Mo2SeS3 (space group P-6m2), V_S, site 2g at 0 0 0.31 by r²SCAN+rVV10 with HSE06 band edges -> ZPL position for hole capture by a center of charge -1 0.88 eV, Franck–Condon relaxation energy on hole trapping by the -1 charge state 0.06 eV, emission peak energy for radiative hole capture in charge state -1 0.82 eV, PL band width W(300 K) for hole capture by the -1 state 0.13 eV